Computed values

formula & space group & method & cell volume V (Z = 2) [Å³] \\
\hline
Fr₄OBr₂ & No. 139 & r²SCAN+rVV10 & 623.3 \\